{"compound": "VCo3", "space_group": "Pm-3m", "method": "MEAM (force field)", "unit cell volume [Å³]": 44.78, "number of formula units Z": 1, "volume per atom [Å³]": 11.19}
{"compound": "orthorhombic BaI2", "space_group": "Pnma", "method": "DFT (r2SCAN)", "unit cell volume (Z = 4) [Å³]": 517.8, "volume per atom [Å³]": 43.15}
{"compound": "AlInPAs", "space_group": "R3m", "method": "DFT (r2SCAN)", "unit cell volume (hexagonal axes) [Å³]": 291.1, "number of formula units Z": 3}
{"compound": "TiFe3Al2", "space_group": "P4/mmm", "method": "DFT-PBEsol", "unit cell volume [Å³]": 71.05, "number of atoms in the cell": 6}
{"compound": "Cd2SeTe", "space_group": "R3m", "method": "DFT-PBEsol", "unit cell volume (hexagonal axes) [Å³]": 370.8, "number of formula units Z": 3}
{"compound": "YP2", "space_group": "P6/mmm", "method": "DFT-PBEsol", "unit cell volume (3 atoms) [Å³]": 54.29}
{"compound": "Zn3Hg2S4Se", "space_group": "Imm2", "method": "DFT-PBE", "unit cell volume [Å³]": 470.3, "number of formula units Z": 2, "volume per atom [Å³]": 23.52}
{"compound": "Sn2PaTl2S6", "space_group": "C2/m", "method": "r²SCAN+rVV10", "unit cell volume (Z = 2) [Å³]": 615.6}
{"compound": "TiGeSi", "space_group": "C2/c", "method": "DFT (r2SCAN)", "unit cell volume [Å³]": 178.8, "number of atoms in the cell": 12}
{"compound": "Pt3Au2", "space_group": "P-3m1", "method": "DFT-PBEsol", "unit cell volume (Z = 1) [Å³]": 78.93}
{"compound": "Ti2HfGeO8", "space_group": "Cm", "method": "DFT-PBE", "unit cell volume (Z = 2) [Å³]": 293.9}
{"compound": "NaLi3H4", "space_group": "Pm-3m", "method": "DFT-PBE", "unit cell volume [Å³]": 78.27, "number of atoms in the cell": 8}